First-principles data

* LiAl5Se8 in P-42m: r2SCAN+rVV10 number of electrons in occupied 3p states per Al atom 1.6, number of electrons in occupied 4p states per Se atom 4.7, DOS-weighted average of E − E_VBM over occupied Se 4p states -2.75 eV
* AgNiScF6 in P-31c: r2SCAN+U number of electrons in occupied 4d states per Ag atom 10, DOS-weighted average of E − E_VBM over occupied Ag 4d states -0.55 eV, number of electrons in occupied 3d states per Ni atom 8.1, DOS-weighted average of E − E_VBM over occupied Ni 3d states -2.99 eV, number of electrons in occupied 3d states per Sc atom 1.0, DOS-weighted average of E − E_VBM over occupied Sc 3d states -4.92 eV
* MgMnS2 in R3m: DFT (r2SCAN) number of electrons in occupied 3d states per Mn atom 5.3, DOS-weighted average of E − E_VBM over occupied Mn 3d states -2.26 eV, number of electrons in occupied 3p states per S atom 5.3, DOS-weighted average of E − E_VBM over occupied S 3p states -2.59 eV
* CaMgCuGe2 in I-4m2: DFT (r2SCAN) number of electrons in occupied 3d states per Cu atom 9.8, EF-referenced center of mass of the occupied Cu 3d partial DOS -3.14 eV, number of electrons in occupied 4s states per Ge atom 1.6, EF-referenced center of mass of the occupied Ge 4s partial DOS -8.89 eV, number of electrons in occupied 4p states per Ge atom 3.8, EF-referenced center of mass of the occupied Ge 4p partial DOS -2.80 eV